Calculated properties

PtHfS₄ (space group P2/m) | PET-OMat-S+D3(BJ) (machine-learned potential) | unit-cell volume 119.2 Å³ | number of atoms in the cell 6
Al₂InSb₃ (space group P3m1) | DFT-r2SCAN | cell volume 188.1 Å³ | number of atoms in the cell 6
Al₅Cu₆Mg₂ (space group Pm3̄) | DFT-r2SCAN | cell volume V (Z = 3) 550.3 Å³
TcPb₂Br₈ (space group C2/m) | r²SCAN+rVV10 | unit cell volume 731.3 Å³ | number of formula units Z 2